DFT results

Calculations on trigonal Cl1 Fr3 H2 in P-3m1 with r2SCAN+rVV10 shifted to the HSE06 gap yield a refractive index at long wavelengths of 1.72, an electronic permittivity of 2.97, a refractive index at 589 nm of 1.77, a birefringence at long wavelengths of 0.003, a birefringence at 589 nm of 0.005 and a Abbe number of 19.
With r2SCAN shifted to the HSE06 gap, we obtain for trigonal Ca1 Cs2 F6 Zn1 in P-3m1 a refractive index at long wavelengths of 1.46, an electronic permittivity of 2.12, a refractive index at 589 nm of 1.46, a birefringence at long wavelengths of 0.018, a birefringence at 589 nm of 0.019 and a Abbe number of 88.
Calculations on monoclinic P7 Y1 in P2₁/c with r2SCAN shifted to the HSE06 gap yield a refractive index at long wavelengths of 3.67, an electronic permittivity of 13.5, a refractive index at 589 nm of 4.45, a birefringence at long wavelengths of 0.132, a birefringence at 589 nm of 0.481 and an onset of direct absorption at 1 per μm of 1.50 eV.
Calculations on orthorhombic Ir2 Nb1 Sb2 Y1 in Pmn2₁ with r2SCAN shifted to the HSE06 gap yield a refractive index at long wavelengths of 3.86, an electronic permittivity of 14.9, a refractive index at 589 nm of 5.07, a birefringence at long wavelengths of 0.051, a birefringence at 589 nm of 0.118 and an onset of direct absorption at 1 per μm of 2.02 eV.
With r2SCAN+rVV10 shifted to the HSE06 gap, we obtain for triclinic Bi1 Cl14 Rb1 in P1 a refractive index at long wavelengths of 1.93, an electronic permittivity of 3.72, a refractive index at 589 nm of 2.01, a birefringence at long wavelengths of 0.319, a birefringence at 589 nm of 0.388 and a Abbe number of 15.
Calculations on rhombohedral O3 Os1 Tl1 in R-3 with r2SCAN+rVV10 shifted to the HSE06 gap yield a refractive index at long wavelengths of 2.75, an electronic permittivity of 7.56, a refractive index at 589 nm of 3.75, a birefringence at long wavelengths of 0.469, a birefringence at 589 nm of 1.221 and an onset of direct absorption at 1 per μm of 2.04 eV.
With r2SCAN+rVV10 shifted to the HSE06 gap, we obtain for orthorhombic Ag2 Cs4 P1 Sb1 in Amm2 a refractive index at long wavelengths of 2.57, an electronic permittivity of 6.59, a refractive index at 589 nm of 3.20, a birefringence at long wavelengths of 0.327, a birefringence at 589 nm of 0.869 and an onset of direct absorption at 1 per μm of 1.90 eV.
With r2SCAN+rVV10 shifted to the HSE06 gap, we obtain for monoclinic Ca4 Cl2 S3 in C2/m a refractive index at long wavelengths of 1.93, an electronic permittivity of 3.74, a refractive index at 589 nm of 1.99, a birefringence at long wavelengths of 0.055, a birefringence at 589 nm of 0.066 and a Abbe number of 24.